Computed values

| Formula | Symmetry | Theory | Cell volume V (hexagonal axes, 24 atoms) [Å³] |
|---|---|---|---|
| Hf₃Zr₃AuSn | R3 | PET-OMat-S (machine-learned potential) | 511.1 |